First-principles data

Within r2SCAN, CaCuAlGe2 in I-4m2, No. 119 is found to have a g(E_F) of 0.35 per eV per atom.